Simulation summary

When Al4Sb3As (P-43m) is calculated with PBEsol, the unit-cell volume is 226.0 Å³, the number of atoms in the cell is 8 and the volume per atom is 28.26 Å³.